Task: estimate the optB88-vdW result for rock-salt NbC (space group Fm-3m).
Answer: net magnetic moment 0.00 μB per formula unit

Q: What does r2SCANh give for ScLiK₂P₂ (space group P4̄m2, #115)?
A: The net magnetic moment is 0.00 μB per formula unit.